First-principles data

Task: estimate the r2SCAN+rVV10 result for hexagonal InC₃Te (P6̄m2) (temperature: 300) (remark: without scattering by electrons).
Answer: directionally averaged lattice thermal conductivity κl at room temperature for a monoisotopic composition (Peierls–Boltzmann equation, r2SCAN) 146.49 W/(m·K)